compound; space group; theory; remark; result
VRh8; I4/mmm; DFT-PBEsol; -; "unit cell volume 241.1 Å³; number of formula units Z 2; volume per atom 13.39 Å³"
CsCl-type TlBr; Pm-3m, no. 221; DFT (LDA); -; unit cell volume (2 atoms) 56.42 Å³
TaNi2As2; P-3m1; vdW-DF-cx; -; unit cell volume (Z = 1) 76.41 Å³
ZrNi2Sb; P6_3/mmc, no. 194; DFT-PBEsol; -; "unit cell volume 124.0 Å³; number of formula units Z 2"
CsTlF2; C2/m, no. 12; DFT-PBEsol; -; "unit cell volume 387.0 Å³; number of formula units Z 4; volume per atom 24.19 Å³"
Mo2TcH; P-3m1, no. 164; DFT-PBEsol; -; "unit cell volume 46.96 Å³; number of atoms in the cell 4; volume per atom 11.74 Å³"
V2MoMn; P4/mmm; DFT-r2SCAN; -; unit cell volume (Z = 1) 55.60 Å³
C6H5BF2O2; P21/c; r²SCAN+rVV10; -; "unit cell volume 611.2 Å³; number of atoms in the cell 64"
Sr2Pt3Al8; P4_2/nmc, no. 137; DFT-r2SCAN; -; "unit cell volume (Z = 4) 972.4 Å³; volume per atom 18.70 Å³"
Sm3NiSi2; Pnma, no. 62; DFT-PBEsol; -; "unit cell volume 533.5 Å³; number of formula units Z 4"
B-Ta2O5; -; MACE-MPA-0+D3(BJ) (machine-learned potential); -; "unit cell volume 338.3 Å³; number of atoms in the cell 28; volume per atom 12.08 Å³"
HfZrOs2; P4/mmm, no. 123; DFT-r2SCAN; -; "unit cell volume 69.20 Å³; number of formula units Z 1"
Cr2Ga2Se3S3; Cm; r²SCAN+rVV10; -; unit cell volume (20 atoms) 415.7 Å³
Sc5Co4In; P4/mmm, no. 123; DFT-HSE06; doubtful; "unit cell volume 177.3 Å³; number of atoms in the cell 10; volume per atom 17.73 Å³"
PtAuGa2; P-3m1, no. 164; DFT-r2SCAN; -; "unit cell volume 71.64 Å³; number of atoms in the cell 4"
ordered W0.5Mo0.5Te2; Pm, no. 6; vdW-DF; doubtful: it relaxed to a cell whose proportions differ from the given one's by over 8%; "unit cell volume 355.5 Å³; number of atoms in the cell 12"
Mo2Re2H3; Pbam, no. 55; DFT-r2SCAN; -; "unit cell volume 131.5 Å³; number of atoms in the cell 14"
PtNiSi4; R-3m, no. 166; DFT-PBE; -; unit cell volume (hexagonal axes, 18 atoms) 270.1 Å³
Fe2Co7Pd3; Cm, no. 8; DFT-PBEsol; -; "unit cell volume (24 atoms) 282.1 Å³; volume per atom 11.76 Å³"
Li2InI3; C2/m, no. 12; r²SCAN+rVV10; -; unit cell volume (24 atoms) 844.3 Å³
MgCr3VS8; R3m, no. 160; DFT-PBEsol; -; unit cell volume (hexagonal axes, Z = 3) 697.0 Å³
GeSiO4; Cmmm; DFT-PBEsol; -; "unit cell volume 103.4 Å³; number of formula units Z 2; volume per atom 8.617 Å³"
Sr2N2Br; C2/c; DFT-r2SCAN; -; unit cell volume (Z = 4) 425.4 Å³
AlS; P-3m1; PET-OMAD-S+D3(BJ) (machine-learned potential); -; unit cell volume (Z = 2) 81.14 Å³